r2SCAN+U predicts that VTa2Mg2O8 (C2/c) has a highest phonon frequency of 849 cm-1, a highest longitudinal phonon frequency at gamma of 847 cm-1, a mean phonon frequency of 383 cm-1, a Debye temperature of the mean phonon frequency of 735 K, a widest phonon gap of 0 cm-1 and a zero point energy of 71.2 meV/atom.
DFT-r2SCAN gives AgBSe2 (I-42d) a highest phonon frequency of 616 cm-1, a highest longitudinal phonon frequency at gamma of 596 cm-1, a mean phonon frequency of 231 cm-1, a Debye temperature of the mean phonon frequency of 444 K, a widest phonon gap of 197 cm-1 and a zero point energy of 43.0 meV/atom.
DFT-r2SCAN gives RhCuSr2O6 (I4/m) (remark: may be too low, without LO-TO splitting) a highest phonon frequency of 646 cm-1.
DFT-r2SCAN gives Ba2CO3F2 (Pbcn) a highest phonon frequency of 1510 cm-1, a highest longitudinal phonon frequency at gamma of 1510 cm-1, a mean phonon frequency of 381 cm-1, a Debye temperature of the mean phonon frequency of 731 K, a widest phonon gap of 358 cm-1 and a zero point energy of 70.9 meV/atom.
DFT-r2SCAN gives CuCaSF (P4/nmm) a highest phonon frequency of 453 cm-1, a highest longitudinal phonon frequency at gamma of 453 cm-1, a mean phonon frequency of 203 cm-1, a Debye temperature of the mean phonon frequency of 389 K, a widest phonon gap of 0 cm-1 and a zero point energy of 37.7 meV/atom.
r2SCAN+rVV10 gives ZnCd2Se2S (Cmc21) a highest phonon frequency of 322 cm-1, a highest longitudinal phonon frequency at gamma of 322 cm-1, a mean phonon frequency of 152 cm-1, a Debye temperature of the mean phonon frequency of 291 K, a widest phonon gap of 38 cm-1 and a zero point energy of 28.2 meV/atom.
DFT-r2SCAN predicts that AgKO (I4/mmm) has a highest phonon frequency of 547 cm-1, a highest longitudinal phonon frequency at gamma of 547 cm-1, a mean phonon frequency of 206 cm-1, a Debye temperature of the mean phonon frequency of 396 K, a widest phonon gap of 131 cm-1 and a zero point energy of 38.4 meV/atom.
DFT-r2SCAN predicts that copper(II) phosphate (P-1) has a highest phonon frequency of 1168 cm-1, a highest longitudinal phonon frequency at gamma of 1168 cm-1, a mean phonon frequency of 463 cm-1, a Debye temperature of the mean phonon frequency of 888 K, a widest phonon gap of 226 cm-1 and a zero point energy of 86.1 meV/atom.